Calculated properties

Hf$_{5}$NbFe$_{4}$ (space group P4/mmm), (110) slab, d$_{slab}$ = 6.6 Å; DFT-HSE06; D(E) averaged from about 0.2 eV below to about 0.2 eV above E$_{F}$: 0.452 states/eV per atom; spin polarization around the Fermi energy: 14.35 %; largest local spin magnetic moment μ$_{spin}$: 2.680 μB
double perovskite Sr$_{2}$YTaO$_{6}$, (010) slab; DFT-r2SCAN; r2SCAN molecular adsorption energy of H$_{2}$: -0.18 eV
FeCo$_{2}$Ge$_{2}$ (space group Pmma), (100) slab, Co (out of FeCo) termination above CoGe$_{2}$ and, on the other side, Fe (out of FeCo) termination above CoGe$_{2}$; DFT-r2SCAN; average surface formation energy: 1.87 J/m^2; average tensile surface stress (τ$_{11}$ + τ$_{22}$)/2: -0.1 N/m
KFeS2 (space group P21/c); DFT-r2SCAN; formation energy from the elements: -1.03 eV atom⁻¹
ScCuCoGa (space group F-43m), lattice parameters set to ScIrCoGa values; DFT-HSE06; D(E) averaged from about 0.2 eV below to about 0.2 eV above E$_{F}$: 0.209 states/eV per atom; spin polarization around the Fermi energy: 35.84 %; largest local spin magnetic moment μ$_{spin}$: 1.860 μB
Na$_{3}$In$_{2}$GaO$_{6}$ (space group C2/m), lattice parameters set to Ag$_{3}$In$_{2}$GaO$_{6}$ values; DFT-PBEsol; lowest ω$_{opt}$(Γ) (< 0 if imaginary): -143.1 cm-1
InVTe$_{3}$ (space group P2$_{1}$/m); r²SCAN+rVV10; theoretical density: 5.95 g cm⁻³; formation energy ΔE$_{cp}$ relative to the most competing phases: 90 meV atom⁻¹; energy of cohesion: 3.43 eV atom⁻¹; DOS(E$_{F}$): 0.14 per eV per atom
TaNb4W3 (space group Pmna); DFT-r2SCAN; volume: 17.1 Å^3/atom
BaSb$_{2}$F$_{12}$ (space group P-1), neutral vacancy on the F sublattice, F-rich chemical potentials, position 2i, (x, y, z) = (0.24, 0.4, 0.55); r²SCAN+rVV10; formation energy without structural relaxation: 4.11 eV; ΔM$_{net}$: 1 μB
BaTb$_{2}$S$_{4}$ (space group Pnma); r²SCAN+rVV10; average QTAIM charge of Ba: 1.48 e; average QTAIM charge of Tb: 1.97 e; average QTAIM charge of S: -1.35 e
LiYPt$_{2}$Ga$_{2}$ (space group P-3m1); DFT-r2SCAN; formation energy from the elements: -0.99 eV atom⁻¹
Ti$_{3}$Pd$_{2}$ (space group P4/mmm), (101) slab, d$_{slab}$ = 11.2 Å; N12; magnetization M: 0.06 μ_B/atom